DFT results

At the MACE-MPA-0 (machine-learned potential) level, HfZr2CrC4 in P1, No. 1 (Cm-ordered) shows a ΔE relative to the C2/m configuration of 5.779 meV atom⁻¹.